First-principles data

r²SCAN+SOC run on Ag2GaBSe4 [I-4, no. 82], hole transport finished: Seebeck coefficient α for a doping density of 1e+18/cm³ at 600 K = 732 μV/K, Seebeck coefficient α for a doping density of 1e+19/cm³ at 600 K = 534 μV/K, Seebeck coefficient α for a doping density of 1e+20/cm³ at 600 K = 339 μV/K, Seebeck coefficient α for a doping density of 1e+21/cm³ at 600 K = 158 μV/K
r2SCAN run on BaCa2MgRh [P4/mmm, no. 123] finished: resistivity–mean free path product along the worst axis = 27.1 ×10⁻¹⁶ Ω m², transport spin polarization = 2 %
HSE06+SOC run on Ba2MgBi2 [Ibam, no. 72] finished: thermopower of the undoped material at 300 K assuming DOS-proportional scattering = 50 μV/K, thermopower of the undoped material at 600 K assuming DOS-proportional scattering = 15 μV/K, thermopower of the undoped material at 900 K assuming DOS-proportional scattering = 30 μV/K
r2SCAN run on Zr4MnCu [P4/mcc, no. 124] finished: V_zz at the Zr nucleus = -7.06 ×10²¹ V/m², asymmetry parameter η of the Zr EFG tensor = 0.18, magnitude of the Zr quadrupole coupling constant = 30.0 MHz, highest nuclear quadrupole resonance frequency of zirconium = 8.95 MHz, V_zz at the Mn nucleus = -1.22 ×10²¹ V/m², asymmetry parameter η of the Mn EFG tensor = 0.00
r2SCAN run on Fe8Co3Au(001) surface [P4/mmm, no. 123] finished: γ_surf = 2.1 J/m^2
RPA, on RPBE's structures run on Pd5S [I4/m], (001) surface, sites: 1 finished: E_ads(H) from the RPA = -0.22 eV
r2SCAN run on Ca2Cd3Se4Te [Cm, no. 8], +2.25% [100] uniaxial strain, lateral dimensions fixed finished: strain energy = 3.654 meV per atom, uniaxial tensile stress (negative in compression) = 1.949 GPa
r2SCAN run on Zr2Ni3 [Cmce, no. 64] finished: Zr 4d orbital occupancy per atom = 3.1, centre of gravity of the occupied Zr 4d states with respect to the Fermi energy = -2.38 eV, Ni 3d orbital occupancy per atom = 8.8, centre of gravity of the occupied Ni 3d states with respect to the Fermi energy = -2.38 eV
r2SCAN run on V11MnGa6N6 [P31m, no. 157] finished: V/N = 12 A^3/atom
r2SCAN run on LaScSe2 [R3m] finished: 400–700 nm absorption cross section per volume of a sphere in water in the small-particle limit = 22 μm²/μm³, 700–1350 nm absorption cross section per volume of a sphere in water in the small-particle limit = 13 μm²/μm³
r²SCAN+rVV10 run on MgPNS2 [I41/a, no. 88] finished: magnetization M = 0.0 μB per atom
r2SCAN run on CaCoOS [P63mc], at 300 K finished: 50% thermal conductivity accumulation frequency at 100 nm grain size = 102 cm^-1, 90% thermal conductivity accumulation frequency at 100 nm grain size = 208 cm^-1